Calculated properties

1. AuPd2In (P4/mmm): DFT-LDA conventional cell volume 63.59 Å³, number of atoms in the cell 4